Computed values

With r2SCAN, we obtain for monoclinic CaRh3As2 in C2/m a DOS at EF of 0.38 per eV per atom. With r2SCAN+rVV10, we obtain for orthorhombic SrGeBi in Cmcm a DOS at EF of 0.39 per eV per atom. With r2SCAN+rVV10, we obtain for rhombohedral BiSnSe in R3m a DOS at EF of 0.10 per eV per atom. With r2SCAN, we obtain for orthorhombic Ba4Pd3In in Pmm2 a DOS at EF of 0.57 per eV per atom. Calculations on rhombohedral SrMo6Te8 in R-3 with r2SCAN+rVV10 yield a DOS at EF of 0.44 per eV per atom. Calculations on ScMg3Ag in C2/m with r2SCAN yield a DOS at EF of 0.63 per eV per atom. With r2SCAN, we obtain for Zr6RhGa in R-3 a DOS at EF of 1.10 per eV per atom. Calculations on hexagonal Ti6In2Si in P-62m with r2SCAN yield a DOS at EF of 0.68 per eV per atom. Calculations on LiAc2Pt4Si3 in P-4m2 with r2SCAN yield a DOS at EF of 0.50 per eV per atom. Calculations on Sc4RuPd in P4/mmm with r2SCAN yield a DOS at EF of 0.80 per eV per atom. With r2SCAN, we obtain for tetragonal NiRh4Ga5 in P4/mmm a DOS at EF of 0.41 per eV per atom. Calculations on orthorhombic Mg8Ir2Pt in Immm with r2SCAN yield a DOS at EF of 0.37 per eV per atom.